Simulation summary

## PdTeSe in P-3m1
r2SCAN+rVV10 results
unit cell volume (Z = 2): 133.1 Å³
volume per atom: 22.19 Å³

## GaAlN2 in R-3m
DFT-LDA results
unit cell volume (hexagonal axes): 103.9 Å³
number of atoms in the cell: 12
volume per atom: 8.655 Å³

## Ni2NbIn in Fm-3m
r2SCAN meta-GGA results
unit cell volume (Z = 4): 231.4 Å³

## AlAgSc2 in P4/mmm
AM05 results
unit cell volume: 77.06 Å³
number of atoms in the cell: 4

## ZnPb3Se4 in P4/mmm
GGA-PBEsol results
cell volume (8 atoms): 210.9 Å³
volume per atom: 26.36 Å³

## Bi3AlSc2 in P-6m2
vdW-DF-cx results
cell volume V: 163.1 Å³
number of formula units Z: 1

## Pt2PdNiGe4 in Pm
GGA-PBE results
cell volume: 130.1 Å³
number of formula units Z: 1
volume per atom: 16.27 Å³

## NbCo4Pt in F-43m
GGA-PBEsol results
cell volume V (Z = 4): 287.8 Å³

## L21 AlTiCo2
PBE+D3 results
cell volume V (16 atoms): 191.4 Å³

## VYSr3O6 in C2/c
PBE+U results
volume of the unit cell (Z = 4): 649.0 Å³

## Nb3TiS8 in R3m
r2SCAN+D3(BJ) results
cell volume (hexagonal axes): 702.5 Å³
number of atoms in the cell: 36

## InGaAs2 in R3m
GGA-PBEsol results
unit cell volume (hexagonal axes): 610.1 Å³
number of formula units Z: 6

## ZrSiO4 in Cmmm
GGA-PBE results
unit cell volume: 126.6 Å³
number of formula units Z: 2
volume per atom: 10.55 Å³

## rock-salt LaSb
r2SCAN+rVV10 results
cell volume V: 279.2 Å³
number of atoms in the cell: 8
volume per atom: 34.90 Å³

## Ni8N in Fm-3m
GGA-PBEsol results
unit cell volume (36 atoms): 360.4 Å³

## B3 AlP
GGA-PBE results
unit cell volume (8 atoms): 167.4 Å³